Calculated properties

With r2SCAN, we obtain for Nb3C in Pmmn a heat of formation of -0.36 eV/atom.
With r²SCAN+rVV10, we obtain for HgI3 in C2 an energy above the convex hull of 8 meV per atom, a cohesive energy Ec of 1.52 eV/atom, a ρ_calc of 5.97 g/cm³ and a heat of formation with spin-orbit effects included of -0.241 eV/atom.
With r²SCAN+rVV10, we obtain for Pnnm CuSe2(010) on Pnma Rb2ZnCl4(010) (remark: this method failed a lab check: work of separation) a work of separation (WoS) of 0.265 J m⁻².
Calculations on Ca5OSe4 in I-4m2 with LDA yield an average electron effective mass of 1.07 m_0.
In the lab, AuSe (C2/m) shows a formation enthalpy of -9.008 kJ/mol, or -0.04668 eV/atom. With revPBE+D3, we obtain for AuSe in C2/m a heat of formation of -0.01 eV/atom.
Calculations on a defect pair of a W vacancy and the H interstitial in 2H-WSe2 with r2SCAN yield a binding energy of the complex ((V_W–H_i)[+] formed from V_W[0] + H_i[+], positive = bound) of 0.49 eV, a binding energy of the complex ((V_W–H_i)[0] formed from V_W[-] + H_i[+], positive = bound) of 0.96 eV, a binding energy of the complex ((V_W–H_i)[-] formed from V_W[2-] + H_i[+], positive = bound) of 1.48 eV and a binding energy of the complex ((V_W–H_i)[2-] formed from V_W[2-] + H_i[0], positive = bound) of 1.68 eV.
Calculations on Li3N in Pm-3m (+1.5% uniaxial strain along [001]) with r2SCAN yield a total energy per atom referenced to zero strain of 0.536 meV per atom and a stress along the uniaxial loading direction (positive for tension) of 1.655 GPa.
With r2SCAN, we obtain for Cu2SiSe3 in Cmc21 a Cu 3d orbital occupancy per atom of 9.8, a barycentre of the filled part of the Cu 3d band referenced to the valence band edge Ev of -1.99 eV, a Si 3p orbital occupancy per atom of 2.3, a Se 4p orbital occupancy per atom of 4.6 and a barycentre of the filled part of the Se 4p band referenced to the valence band edge Ev of -4.17 eV.
With r2SCAN, we obtain for Nb6MoCo in I4/mmm a Nb 4d PDOS at EF (states/eV/Nb atom) of 0.62, a Mo 4d PDOS at EF (states/eV/Mo atom) of 0.50 and a Co 3d PDOS at EF (states/eV/Co atom) of 0.37.
Calculations on MgIn2CrF6 in I4/mmm with r²SCAN+U yield an EFG Vzz (Mg) of 0.65 ×10²¹ V/m², an EFG asymmetry (Mg) of 0.00, an absolute value of eQV_zz/h at the magnesium nucleus of 3.14 MHz, a highest nuclear quadrupole resonance frequency of magnesium of 0.943 MHz, an EFG Vzz (In) of -0.60 ×10²¹ V/m² and an EFG asymmetry (In) of 0.00.
With r²SCAN+rVV10, we obtain for Rb3Y2PuSe6 in C2/m an energy above the convex hull of 0.0 meV per atom, a cohesive energy Ec of 4.56 eV/atom, a ρ_calc of 5.19 g/cm³ and a heat of formation with spin-orbit effects included of -1.961 eV/atom.
With r²SCAN+rVV10, we obtain for a dilute Al solute in 1T-TiSe2 in P-3m1 (remark: it replaces Ti) a solution energy referenced to the solute chemical potential at saturation of 0.50 eV and a ΔV of 0.9 Å³ per solute atom.